monoclinic C3Nb2S3V4 in C2/c
functional: r2SCAN
nearest neighbours (V–C): 2.03 Å
nearest neighbours (Nb–C): 2.17 Å
nearest neighbours (V–S): 2.49 Å

Mg2Cd2Te3Se in C2
functional: r²SCAN and r²SCAN+rVV10
remark: signs depend on the cell's orientation
Pockels coefficient (r63): -1.73 pm/V
Pockels coefficient (r22): -0.12 pm/V

cubic CaF6Np in Fm-3m
functional: r2SCAN
energy above hull: 72 meV/atom
cohesive energy: 5.51 eV/atom
density: 3.76 g/cm³
formation energy with spin-orbit coupling: -4.049 eV/atom

tetragonal BiHg2I in I-42d
functional: HSE06 with spin-orbit coupling
band gap by HSE06 with spin-orbit coupling: 0.00 eV
topological band gap by HSE06: 0.00 eV

tetragonal MgY2 in P4/mmm
functional: r2SCAN
net moment: 0.08 μB per atom

β-gallium(II) sulfide
functional: r2SCAN
rms displacement along one axis (S, 0 K): 5.0 pm
rms displacement along one axis (S, 300 K): 9.8 pm
rms displacement along one axis (Ga, 0 K): 4.4 pm
rms displacement along one axis (Ga, 300 K): 10.0 pm

Cd4SnTe5 in I4/mmm
functional: rev-vdW-DF2
theoretical band gap: 0.00 eV

monoclinic Ag2CdSSnTe3 in Cm, uniaxially strained by -3% along [010]
functional: r2SCAN
theoretical smallest direct gap: 0.235 eV